r2SCAN gives Ti₄SiN₃ (P6₃/mmc) a one-dimensional rms displacement of Ti atoms at 0 K of 0.038 Å, a one-dimensional rms displacement of Si atoms at 0 K of 0.056 Å and a one-dimensional rms displacement of N atoms at 0 K of 0.049 Å.
r2SCAN predicts that LaBaBS₄ (P2₁/m) has a one-dimensional rms displacement of Ba atoms at 0 K of 0.042 Å, a one-dimensional rms displacement of La atoms at 0 K of 0.039 Å, a one-dimensional rms displacement of B atoms at 0 K of 0.061 Å and a one-dimensional rms displacement of S atoms at 0 K of 0.054 Å.
r2SCAN+U predicts that VMnF₄ (Cmmm) has a one-dimensional rms displacement of Mn atoms at 0 K of 0.045 Å, a one-dimensional rms displacement of V atoms at 0 K of 0.042 Å and a one-dimensional rms displacement of F atoms at 0 K of 0.065 Å.